B20 CoSi in P213 / DFT-LDA / Co spin moment: 0.00 Bohr magnetons